Formula & Symmetry & System & Method & Result \\
\hline
Cr$_2$Ru$_5$Ir & Amm2 & - & DFT-r2SCAN & resistivity times mean free path along worst axis 11.8 ×10⁻¹⁶ Ω m²; spin polarisation of current 22 % \\
Rb3AsSe4 & Pnma & at 300 K & r2SCAN+rVV10 & lattice thermal conductivity within one 100 nm grain (a) 0.31 W/(m K); lattice thermal conductivity within one 100 nm grain (b) 0.39 W/(m K); lattice thermal conductivity within one 100 nm grain (c) 0.29 W/(m K) \\
KPH$_4$ & Cmcm & - & DFT-r2SCAN & mean Bader basin volume (K) 23.8 Å³; mean Bader basin volume (P) 34.0 Å³; mean Bader basin volume (H) 11.1 Å³ \\
SrZnO$_2$ & Pna2$_1$ & - & DFT-r2SCAN & gap slope with pressure 23.2 meV/GPa; computed gap slope with log volume -2.10 eV; computed least direct gap slope with log volume -2.10 eV; hydrostatic bulk modulus 90.5 GPa \\
NaTl$_2$Ni$_2$F$_7$ & I4/mmm & - & r2SCAN+U shifted to the HSE06 gap & refractive index at long wavelengths 1.75; electronic permittivity 3.08; refractive index at 589 nm 1.79; birefringence at long wavelengths 0.019; birefringence at 589 nm 0.022; Abbe number 29 \\
MoZn$_2$Al & P4/mmm & - & DFT-PBEsol & elastic constant C13 120.4 GPa; elastic constant C33 216.6 GPa; elastic constant C44 105.6 GPa; Poisson's ratio (Hill average) 0.293; longitudinal speed of sound in a polycrystal 5.768 km/s; transverse speed of sound in a polycrystal 3.121 km/s \\
C8H17NO2 & P21 & - & r2SCAN+rVV10 shifted to the HSE06 gap & refractive index at long wavelengths 1.59; electronic permittivity 2.51; refractive index at 589 nm 1.60; birefringence at long wavelengths 0.041; birefringence at 589 nm 0.044; Abbe number 70 \\
K$_2$Ca$_2$Ge$_2$O$_7$ & P$\bar{3}$1m & - & DFT-r2SCAN & electron density of states mass 0.45 m_e; effective density of conduction states at 300 K 7.6e+18 per cm³; distance to the next conduction band 2.26 eV; hole mass 3.9 m_e; hole density of states mass 13 m_e; effective density of valence states at 300 K 1.2e+21 per cm³ \\